First-principles data

compound, space group, functional, result
rhombohedral BIr₃Mg, "R-3m, #166", r2SCAN, "conventional cell volume (hexagonal axes, Z = 6) 413.4 Å³; volume per atom 13.78 Å³"
orthorhombic La₂S₅Sn, "Pbam, #55", r2SCAN+rVV10, conventional cell volume (Z = 2) 359.5 Å³
triclinic ordered In₀.₆₂₅Al₀.₃₇₅N, "P1, #1", r2SCAN, conventional cell volume 214.8 Å³; number of atoms in the cell 16; volume per atom 13.42 Å³
orthorhombic O₄SrTi₂, "Cmcm, #63", r2SCAN+U, conventional cell volume (Z = 4) 330.4 Å³
Ge2Si, P3m1, GFN1-xTB (tight binding), conventional cell volume (6 atoms) 141.2 Å³; volume per atom 23.53 Å³
triclinic Hf₂MoO₆, "P-1, #2", r2SCAN+U, conventional cell volume (9 atoms) 100.6 Å³
triclinic Hg₂Se₂TeZn, "P1, #1", r2SCAN, conventional cell volume 348.7 Å³; number of atoms in the cell 12; volume per atom 29.06 Å³
cubic CoGaV₆, "Pm-3, #200", r2SCAN, conventional cell volume 102.6 Å³; number of formula units Z 1